First-principles data

According to PET-MAD-S 1.6 (machine-learned potential), fcc Na has a unit cell volume (4 atoms) of 150.5 Å³. According to LDA, BAs [P63/mmc] has a unit cell volume of 70.51 Å³, a number of formula units Z of 2 and a volume per atom of 17.63 Å³. At the WC level, 2H-GaSb shows a unit cell volume of 116.2 Å³, a number of atoms in the cell of 4 and a volume per atom of 29.04 Å³. According to PBEsol, Ti2Au2AlGa [P-4m2] has a unit cell volume of 109.4 Å³, a number of formula units Z of 1 and a volume per atom of 18.23 Å³. At the r²SCAN level, SrAlIO6 [P-31c] shows a unit cell volume of 238.1 Å³ and a number of atoms in the cell of 18. At the HSE06 level, B3AlAsSb3 [R3m] shows a unit cell volume (hexagonal axes, 24 atoms) of 462.4 Å³. According to HSEsol, Mo4As3P [Pm] has a unit cell volume of 121.3 Å³ and a number of formula units Z of 1. At the MACE-MPA-0 (machine-learned potential) level, TaCrGe [P-62m] shows a unit cell volume of 132.8 Å³ and a number of atoms in the cell of 9. At the SevenNet-0 (machine-learned potential) level, WC-type MoP shows a unit cell volume (2 atoms) of 29.20 Å³ and a volume per atom of 14.60 Å³. According to PET-OMat-S (machine-learned potential), CuTa2O6 [P4_2/mnm] has a unit cell volume of 212.3 Å³ and a number of atoms in the cell of 18. According to HISS, Rb2LiMoF6 [Fm-3m] has a unit cell volume of 584.3 Å³ and a number of formula units Z of 4. At the PET-MAD-S 1.6 (machine-learned potential) level, Hf5Ir4Pd [P4/mmm] shows a unit cell volume (Z = 1) of 174.0 Å³.